DFT results

TlAuI$_{2}$ (#166) was studied in HSE, where its volume of the unit cell (hexagonal axes) equals 671.8 Å³ and its number of formula units Z equals 3. Within r²SCAN, Mg$_{3}$Cd$_{2}$ (#12) is found to have a unit-cell volume (10 atoms) of 224.7 Å³ and a volume per atom of 22.47 Å³. Within GGA-PBE, rosiaite-type strontium metaantimonate is found to have a cell volume V of 140.7 Å³, a number of atoms in the cell of 9 and a volume per atom of 15.63 Å³. Within r²SCAN, Mg$_{6}$AlSn (#123) is found to have a unit cell volume (Z = 1) of 170.5 Å³. Within r2SCAN-L, GaAl$_{2}$As$_{3}$ (#156) is found to have a unit cell volume of 137.2 Å³ and a number of atoms in the cell of 6. CoPtNi$_{2}$ (#12) was studied in GGA-PBE, where its unit-cell volume (Z = 2) equals 98.40 Å³. Pb$_{2}$Sn$_{2}$STe$_{3}$ (#47) was studied in GGA-PBEsol, where its volume of the unit cell equals 242.9 Å³, its number of formula units Z equals 1 and its volume per atom equals 30.36 Å³. Mg$_{2}$Al$_{2}$Se$_{5}$ (#164) was studied in rev-vdW-DF2, where its conventional cell volume equals 210.7 Å³ and its number of atoms in the cell equals 9. Within GGA-PBEsol, Zr5Sn2C3 (R-3m) is found to have a volume of the unit cell (hexagonal axes) of 499.0 Å³ and a number of formula units Z of 3. Within r²SCAN, LiWO$_{2}$(PO$_{4}$) (#33) is found to have a volume of the conventional unit cell (36 atoms) of 386.6 Å³. Y3Ag (P4/mmm) was studied in MACE-MPA-0 (machine-learned potential), where its cell volume (Z = 1) equals 114.8 Å³. Within Stillinger-Weber (force field), Cd₄SSeTe₂ (R3m) is found to have a unit cell volume (hexagonal axes) of 718.3 Å³ and a number of formula units Z of 3. zinc-blende cadmium(II) selenide was studied in GGA-PBEsol, where its unit cell volume (8 atoms) equals 224.0 Å³. Zn$_{2}$In$_{2}$S$_{5}$ (#186) was studied in r2SCAN+rVV10, where its unit cell volume equals 392.0 Å³ and its number of formula units Z equals 2. In$_{2}$GaP$_{2}$As (#164) was studied in r²SCAN, where its volume of the conventional unit cell equals 120.6 Å³, its number of atoms in the cell equals 6 and its volume per atom equals 20.11 Å³. Within GGA-PBE, Ca₂HfTe₆Zr (P2₁/c) is found to have a cell volume of 625.3 Å³ and a number of formula units Z of 2.